DFT results

Q: What does DFT (PBEsol) give for BaSrTe2 (P4/mmm)?
A: The lowest optical-branch frequency at the BZ center (negative for an imaginary mode) is 43.03 cm-1, the direction-averaged optical dielectric constant is 6.275, the isotropic average of the lattice thermal conductivity tensor at 300 K is 5.649 W/(m·K), the κ_L perpendicular to c at 300 K is 5.895 W/(m·K), the c-axis component of the lattice thermal conductivity tensor at 300 K is 5.157 W/(m·K) and the directionally averaged lattice thermal conductivity at 300 K without isotope scattering is 5.764 W/(m·K).

Task: estimate the r2SCAN+rVV10 result for orthorhombic Ba2MgUSe5 (Cmc21).
Answer: average QTAIM atomic volume of Ba 27.2 Å3, average QTAIM atomic volume of Mg 6.7 Å3, average QTAIM atomic volume of U 21.1 Å3 and average QTAIM atomic volume of Se 36.9 Å3

Task: estimate the DFT (r2SCAN) result for orthorhombic YbCoGe2 (Cmcm).
Answer: second-order elastic constant C44 49.4 GPa, second-order elastic constant C55 25.9 GPa and second-order elastic constant C66 21.0 GPa

Task: estimate the DFT (r2SCAN) result for orthorhombic SrLaAu2 (Amm2).
Answer: Sr 4d partial density of states at the Fermi level per eV per Sr atom 0.54, La 5d partial density of states at the Fermi level per eV per La atom 1.14, La 4f partial density of states at the Fermi level per eV per La atom 0.13 and Au 5d partial density of states at the Fermi level per eV per Au atom 0.041

Task: estimate the DFT (r2SCAN) result for CuInSn2 (R3m).
Answer: real dielectric function ε_1(633 nm) -22 and absorptive part ε_2 of the complex permittivity for 633 nm light 20

Task: estimate the DFT (PBEsol) result for orthorhombic Hf6Ti3Ta3WAl8 (Cmm2).
Answer: bulk modulus 139 GPa

Q: What does DFT (r2SCAN) give for tetragonal CaNiSb (I41md)?
A: The ħω_p (intraband, unscreened) is 3.72 eV, the lowest plasmon energy is 13.42 eV, the quasi-static Q_LSPR (−ε_1/ε_2) at 633 nm is 0.57, the opaque-surface solar absorptance α_sol is 51 %, the luminous transmittance of a 10 nm thick film is 49 % and the spectral extent of optical hyperbolicity is 0.00 eV.

Task: estimate the DFT (r2SCAN) result for monoclinic Ba2RhIn2 (C2/m).
Answer: V_zz at the Rh nucleus -6.19 ×10²¹ V/m² and quadrupole asymmetry parameter for rhodium 0.21

Task: estimate the r2SCAN+U result for triclinic Na4CoO4 (P-1).
Answer: hole mass along an axis tilted 11° from [11−1] 2.9 m_0 and m* of holes at 25° from the a-axis 17 m_0

Q: What does DFT (r2SCAN) give for diopside (CaMgSi2O6) (C2/c)?
A: The net magnetic moment μ is 0.00 μ_B/atom.

Task: estimate the r2SCAN+U result for rhombohedral Ni3Fe2Sb(PO4)6 (R3).
Answer: density of states at the Fermi energy 0.18 per eV per atom

Task: estimate the r2SCAN with HSE06 band edges result for a Li antisite on the Ca site (Li_Ca) in orthorhombic Li4CaB10O16(OH)4 (Pnc2) (remark: further charges may be stable).
Answer: trap level E_t − E_v (0/1-) 1.97 eV and trap depth E_c − E_t (0/1-) 4.89 eV

Task: estimate the DFT (r2SCAN) result for orthorhombic Ta3NbMo2C2N4 (Amm2).
Answer: net magnetic moment μ 0.00 μ_B/atom

Task: estimate the DFT (r2SCAN) result for monoclinic Sc6Ge2AsS3 (C2/m).
Answer: second-order elastic constant C11 193 GPa, second-order elastic constant C12 40.1 GPa, second-order elastic constant C13 36.1 GPa, second-order elastic constant C22 160 GPa, second-order elastic constant C23 66.2 GPa and second-order elastic constant C33 167 GPa

Task: estimate the r2SCAN+rVV10 result for orthorhombic ZnPd(NH3)4(C2O4)2·4H2O (I222).
Answer: Pd 4d electron count per atom (filled states) 8.7, centroid of the occupied Pd 4d PDOS (E_VBM = 0) -1.06 eV, C 2p electron count per atom (filled states) 1.9, centroid of the occupied C 2p PDOS (E_VBM = 0) -6.58 eV, O 2p electron count per atom (filled states) 4.9 and centroid of the occupied O 2p PDOS (E_VBM = 0) -3.88 eV

Q: What does r2SCAN+rVV10 give for SrPb2S3 (Immm)?
A: The E_f is -1.28 eV/atom.

Q: What does DFT (r2SCAN) give for La16Mg3Ni4Al (R3m)?
A: The electron count per formula unit in the interstitial region is 0.03.

Task: estimate the PBEsol+DMFT result for rhombohedral Na2PbMnBr6 (R3).
Answer: largest long-lived d-shell local moment in the paramagnetic state 4.870 μB and maximum instantaneous local moment of a d shell 4.883 μB

Q: What does r2SCAN+rVV10 give for C13H13N3O6 (P-1)?
A: The splitting of the top two valence bands is 0.02 eV.

Task: estimate the r2SCAN+rVV10 result for orthorhombic CsPrMnTe3 (Cmcm).
Answer: mass density 5.18 g/cc and E_hull (compound itself excluded from the hull) 3 meV atom⁻¹

Task: estimate the r2SCAN+rVV10 result for orthorhombic CsS(011) with a monazite NdPO4(011) overlayer.
Answer: interface separation energy 0.53 J m⁻², shortest nearest-neighbor distance across the interface 2.90 Å and interface dipole 1.19 eV

Q: What does hybrid DFT (HSE06) give for cubic TlUF6 (Fm-3m)?
A: The calculated E_g is 4.35 eV.

Q: What does PET-OMat-S (machine-learned potential) give for orthorhombic Ag2SnTe3 (Cmc21)?
A: The mean atomic volume is 34.5 Å^3/atom.

Q: What does r2SCAN+rVV10 give for bilayer CdI2O6?
A: The separation work is 0.897 J m⁻², the interlayer shear stiffness is 42.9 GPa/nm and the interlayer distance between facing atomic planes is 1.386 Å.

Task: estimate the DFT (r2SCAN) result for tetragonal TaPt9Zn2 (P4/mmm).
Answer: ħω_p (intraband, unscreened) 4.09 eV, minimum unscreened ħω_p over polarizations 3.53 eV, lowest plasmon energy 21.81 eV, opaque-surface solar absorptance α_sol 38 %, luminous transmittance of a 10 nm thick film 10 % and spectral extent of optical hyperbolicity 0.00 eV

Q: What does HISS give for cubic PdCu7 (Fm-3m)?
A: The mean atomic volume is 12.4 Å^3/atom.

Task: estimate the DFT (r2SCAN) result for SrCoAgGe (P4/nmm).
Answer: net magnetic moment μ 0.00 μ_B/atom

Q: What does DFT (r2SCAN) give for the (001) surface of Ti3VC3 (Cmcm) (ending in Ti3VC3 over Ti3VC3)?
A: The outward relaxation of surface Ti atoms relative to the slab center is -0.11 Å, the outward relaxation of surface V atoms relative to the slab center is -0.09 Å and the outward relaxation of surface C atoms relative to the slab center is 0.07 Å.

Task: estimate the DFT (r2SCAN) result for Na4Pa3UN8 (R-3m).
Answer: net magnetic moment μ 0.00 μ_B/atom

Q: What does hybrid DFT (HSE06) give for monoclinic LaTaO4 (C2/m)?
A: The calculated E_g is 5.19 eV.

Task: estimate the DFT (r2SCAN) result for In15Sn4Bi (P4/mmm).
Answer: imaginary dielectric function ε_2 (interband only) at 0.5 eV 104, imaginary dielectric function ε_2 (interband only) at 0.75 eV 84, imaginary dielectric function ε_2 (interband only) at 1 eV 55, imaginary dielectric function ε_2 (interband only) at 1.25 eV 36, imaginary dielectric function ε_2 (interband only) at 1.5 eV 27 and imaginary dielectric function ε_2 (interband only) at 2 eV 21

Task: estimate the DFT (r2SCAN) result for orthorhombic Ag5Se2S (Imm2).
Answer: Ag–S nearest-neighbor distance 2.50 Å and Ag–Se nearest-neighbor distance 2.73 Å